With r2SCAN, we obtain for GdIrO3 (Imma, #74) a unit cell volume (40 atoms) of 527.6 Å³.